DFT results

compound & space group & system & theory & remark & result \\
\hline
K5AgO2Se & P4/mmm & - & r2SCAN+rVV10 & - & shear modulus of elasticity 12 GPa; Young modulus 32 GPa \\
amorphous Ti0.8Sc0.2O1.9 on GaN & - & - & r2SCAN with hybrid band edges & a learned potential made the glass & valence band step from the insulator to the semiconductor 0.94 eV \\
zirconium gold germanide Zr$_3$Au$_4$Ge$_4$ & No. 6 & - & r²SCAN & - & volume 19.3 A^3/atom \\
intermetallic MoCo$_2$Ir & No. 63 & - & r²SCAN & - & plasma energy ħω_p 2.89 eV; Fermi velocity v$_F$ (rms) 2.83 ×10⁵ m/s; figure of merit ρ$_{0λ}$ 19.1 ×10⁻¹⁶ Ω m²; lowest Drude plasma frequency 2.80 eV; Drude plasma energy (maximum over directions) 3.04 eV; ρλ product along the best axis 16.2 ×10⁻¹⁶ Ω m² \\
YHOSe & No. 11 & - & r2SCAN+D3(BJ) & - & calculated direct band gap 3.156 eV \\
Ti4V4N7 & I4/mmm & - & r²SCAN & - & shear modulus of elasticity 172 GPa; Young modulus 418 GPa \\
zinc-blende CdS & F-43m & interstitial Ti & r2SCAN with HSE06 band edges & further charges may be stable & ZPL energy for hole capture by the +2 charge state 1.16 eV; structural relaxation energy after a defect of charge +2 captures a hole 0.65 eV; mean phonon energy ħω for hole capture at q = +2 33 meV; Huang–Rhys factor S (lower bound, hole capture, q = +2) 19.6; emission maximum assuming radiative hole capture by a center of charge +2 0.52 eV \\
Rb$_3$Nb$_3$O$_6$(BO$_3$)$_2$ & No. 157 & - & r²SCAN & - & volume 13.6 A^3/atom \\
P4/nmm PrOBr(001) on C2/m BiS2(10-1) & - & - & r2SCAN+rVV10 & - & W$_{sep}$ 0.42 J/m^2; shortest nearest-neighbor distance across the interface 3.12 Å; dipole potential step across the interface 0.18 eV \\
BaNiF$_4$ (barium nickel fluoride) & No. 36 & - & r2SCAN+U & - & B/G ratio 2.06; longitudinal wave velocity 4.48 km s⁻¹; transverse sound velocity 2.43 km s⁻¹; Debye sound velocity v$_D$ 2.71 km s⁻¹; Θ$_D$ 330 K; κ$_{min}$ 0.87 W/m·K \\
vanadium tantalum niobium carbide VTa$_4$NbC$_6$ & No. 164 & - & HSE06 & - & calculated energy gap 0.00 eV \\
Ag$_2$TeO$_4$ (silver tellurate) & No. 12 & - & r²SCAN & - & B/G ratio 3.62; longitudinal wave velocity 4.53 km s⁻¹; transverse sound velocity 2.04 km s⁻¹; Debye sound velocity v$_D$ 2.30 km s⁻¹; Θ$_D$ 287 K; κ$_{min}$ 0.85 W/m·K \\
cobalt gallium aluminum sulfide CoGaAlS$_4$ & No. 91 & - & r²SCAN & - & E$_{hull}$ 45 meV per atom; E$_{coh}$ per atom 4.13 eV atom⁻¹; calculated density 3.77 g/cm³ \\
intermetallic Nb$_2$CrMn & No. 225 & - & r²SCAN & - & logarithmic volume derivative of the magnetic moment 5.61; bulk modulus 202 GPa \\
intermetallic Fe$_2$PdAl$_3$ & No. 123 & - & r²SCAN & - & shortest Fe–Al bond length 2.51 Å; shortest Pd–Al bond length 2.65 Å \\
intermetallic Pd$_3$Au$_4$Bi & No. 71 & - & r²SCAN & - & ε″ (interband, 3 eV) 11; ε″ (interband, 5 eV) 6.4 \\
sodium aluminum arsenide Na$_3$AlAs$_2$ & No. 72 & - & r²SCAN & - & compression modulus 25 GPa \\
intermetallic ScNiRh$_4$In$_2$ & No. 123 & - & r²SCAN & - & mean Bader effective charge Q$_B$ of Sc 1.60 e; mean Bader effective charge Q$_B$ of Ni 0.25 e; mean Bader effective charge Q$_B$ of Rh -0.74 e; mean Bader effective charge Q$_B$ of In 0.56 e \\
SrFeSi4O10 & P4/ncc & - & r2SCAN+U & - & magnetic moment per atom 0.25 μB per atom \\
Mn$_7$(PO$_4$)$_6$ & No. 2 & - & r2SCAN+U shifted to the HSE06 gap & - & static index of refraction (electronic only) 1.87; electronic part of the relative permittivity (ε$_{el}$) 3.51; n at 589 nm 2.12; optical birefringence (λ → ∞) 0.229; refractive-index anisotropy at 589 nm 0.622; threshold energy for direct absorption of 1 per micrometer 2.04 eV \\
intermetallic Sr$_2$MnRh$_3$Sn$_4$ & No. 115 & - & r²SCAN & - & largest local spin moment inside an integration sphere 3.96 Bohr magnetons \\
magnesium zinc phosphide Mg$_2$ZnP$_2$ & No. 156 & V$_{P}$, on the 1a site, fractional coordinates 0, 0, 0.61 & HSE06 & further charges may be stable & triple donor level (+3/+2) above E$_v$ 0.08 eV; triple donor level (+3/+2) below E$_c$ 1.57 eV; double donor level (+2/+1) above E$_v$ 0.21 eV; double donor level (+2/+1) below E$_c$ 1.44 eV; donor level (+1/0) above E$_v$ 1.27 eV; donor level (+1/0) below E$_c$ 0.38 eV \\
SrCaB$_2$O$_5$ & No. 61 & - & r²SCAN & - & volume 12.6 A^3/atom \\
strontium silver nitride Sr$_8$Ag$_2$N & No. 12 & - & r2SCAN+rVV10 & - & shear modulus of elasticity 8.5 GPa; Young modulus 22.2 GPa; Poisson's ratio 0.30; calculated density 3.53 g/cm³; bulk modulus 18.5 GPa; elastic anisotropy (universal index) 1.2 \\
intermetallic ScMg$_2$Rh & No. 63 & - & r²SCAN & - & plasma energy ħω_p 4.12 eV; Fermi velocity v$_F$ (rms) 4.79 ×10⁵ m/s; figure of merit ρ$_{0λ}$ 14.7 ×10⁻¹⁶ Ω m²; lowest Drude plasma frequency 3.86 eV; Drude plasma energy (maximum over directions) 4.26 eV; ρλ product along the best axis 13.6 ×10⁻¹⁶ Ω m² \\
manganese fluoride MnF$_5$ & No. 62 & (021) face, half a layer of F termination above F, 2 F, Mn, 2 F, half a layer of F and F & r2SCAN+rVV10 & The electron affinity lies outside the usual range, so it may be wrong & Δz of surface F (positive away from the slab center) -0.66 Å \\
K2Li4BiAs & Pmm2 & - & HSE06 & - & calculated energy gap 0.83 eV \\
intermetallic IrPdZnGa & No. 99 & - & r²SCAN & - & volume 13.9 A^3/atom \\
Cs2U2PuTe6 & C2/m & - & r2SCAN+rVV10 & - & volume 43.4 A^3/atom \\
scandium silicide Sc$_4$Si$_3$ & No. 220 & - & r²SCAN & - & electric field gradient V$_{zz}$ at Sc -0.35 ×10²¹ V/m²; asymmetry parameter η of the Sc EFG tensor 0.00; Sc quadrupolar coupling magnitude 1.86 MHz; max. NQR freq. (Sc) 0.399 MHz; electric field gradient V$_{zz}$ at Si 2.08 ×10²¹ V/m²; asymmetry parameter η of the Si EFG tensor 0.00 \\
lithium germanide LiGe & No. 88 & - & r²SCAN & - & reflectance dip wavelength 420 nm; reflectance R(λ$_{dip}$) 48 % \\
CdZn3Si2O8 & Imm2 & Ge substituting for Si, 1 in 4 & TM & - & calculated maximum bandgap in the neighbourhood of the Fermi energy 1.405 eV; calculated electronic gap between occupied and empty levels 1.405 eV \\